Calculations on Cr1 Ir1 Ta2 (P4/mmm) (-3.6% biaxial strain in the (001) plane, other dimensions held) with DFT-PBEsol yield a DOS near E_F (about ±0.2 eV) of 0.570 states/eV per atom, an average Fermi velocity of 4.138 10⁵ m/s, a strain energy of 69.46 meV per atom and a direction-averaged in-plane stress σ_ip (positive for tension) of -22.64 GPa. With r2SCAN shifted to the HSE06 gap with spin–orbit coupling, we obtain for Lu2 Pb1 S4 (Pnma) a n(0) of 2.70, an ε_∞ of 7.31, a real refractive index (589 nm) of 2.93, a Δn(λ → ∞) of 0.013, a Δn at 589 nm of 0.006 and a direct optical absorption onset E_onset at 1 μm⁻¹ of 2.94 eV. Calculations on Ca7 Cu1 O16 Zn8 (P2_1) with r2SCANh yield a ΔH_f of -2.22 eV/atom. Calculations on GaSe2 (P-1) with r2SCAN+rVV10 yield a Pugh's ratio B/G of 1.79, a longitudinal wave velocity of 2.80 km/s, a v_t of 1.59 km/s, an average sound velocity of 1.76 km/s, a Θ_D of 178 K and a minimum phonon thermal conductivity of 0.38 W/(m·K). Calculations on Ce1 Cl4 H2 Y1 (P-6m2) with r2SCAN+rVV10 yield a principal component of the electric field gradient at the yttrium site of 6.52 ×10²¹ V/m² and an yttrium electric field gradient (EFG) asymmetry parameter of 0.03. Calculations on nitrogen on the antimony site in half-Heusler TmPtSb with r2SCAN with HSE06 band edges (remark: further charges may be stable; 4f levels left out) yield a trap level E_t − E_v (2-/-) of 0.47 eV and a trap depth E_c − E_t (2-/-) of 0.14 eV. Calculations on orthorhombic CaCl2(110) contacted by C15 YNi2(110) with r2SCAN+rVV10 with HSE06 band edges (remark: this method failed a lab check: a barrier's change between two metals on one substrate) yield an electron barrier height of 1.60 eV and a hole barrier height of 5.45 eV. With DFT-HSE06, we obtain for Ce1 Cs3 Te6 Y2 (C2/m) a calculated E_gap of 2.02 eV.